1. K2Ti6O12S (C2/m): r2SCAN+rVV10 average volume per atom 14.2 Å3/atom